DFT results

According to r2SCAN meta-GGA, GaZnHf6 (P4/mmm) has an orbital-resolved DOS at EF for Hf 5d (eV⁻¹ per Hf atom) of 0.97, an orbital-resolved DOS at EF for Zn 3d (eV⁻¹ per Zn atom) of 0.019, an orbital-resolved DOS at EF for Ga 4s (eV⁻¹ per Ga atom) of 0.015 and an orbital-resolved DOS at EF for Ga 4p (eV⁻¹ per Ga atom) of 0.17.
According to r2SCAN meta-GGA, Pt2PdRh8 (C2/m) has an orbital-resolved DOS at EF for Rh 4d (eV⁻¹ per Rh atom) of 1.55, an orbital-resolved DOS at EF for Pd 4d (eV⁻¹ per Pd atom) of 1.04 and an orbital-resolved DOS at EF for Pt 5d (eV⁻¹ per Pt atom) of 1.00.